Within r²SCAN, cubic NbSi in P213, cubic is found to have a bulk modulus B0 of 182 GPa. rhombohedral ZnHfO3 in R-3c, rhombohedral was studied in r²SCAN, where its bulk modulus B0 equals 204 GPa. tetragonal Mg2CdHgTe4 in I-4, tetragonal was studied in PBEsol, where its bulk modulus B0 equals 39 GPa. Mg2Ga2Se5 in P-3m1 was studied in r2SCAN+rVV10, where its bulk modulus B0 equals 40 GPa. Within PET-OMAD-S (machine-learned potential), monoclinic In3PAsSb in Cm, monoclinic is found to have a bulk modulus B0 of 52 GPa. Within r²SCAN, orthorhombic PaFeAl2 in Cmcm, orthorhombic is found to have a bulk modulus B0 of 111 GPa. Within r²SCAN, orthorhombic BaBiO2I in Cmcm, orthorhombic is found to have a bulk modulus B0 of 37 GPa. Within r2SCAN+rVV10, TiTeSe in P2/m is found to have a bulk modulus B0 of 32 GPa. Within PBEsol, tetragonal SrLa2B15H2 in I4/mmm, tetragonal is found to have a bulk modulus B0 of 128 GPa. Sc2(SeO4)3 in P21/c was studied in r²SCAN, where its bulk modulus B0 equals 35 GPa. ZrCo4Ge6 in I-42m was studied in r²SCAN, where its bulk modulus B0 equals 151 GPa. G-phase Zr6Ni16Si7 was studied in r²SCAN, where its bulk modulus B0 equals 205 GPa. cubic potassium hexafluoromanganate was studied in r²SCAN, where its bulk modulus B0 equals 24 GPa. hexagonal CaPd12 in P6/mmm, hexagonal was studied in HSE06, where its bulk modulus B0 equals 139 GPa. tetragonal VPd2Ag in P4/mmm, tetragonal was studied in PBEsol, where its bulk modulus B0 equals 178 GPa. Within r2SCAN+U, monoclinic Ga2V3O8 in C2/c, monoclinic is found to have a bulk modulus B0 of 169 GPa.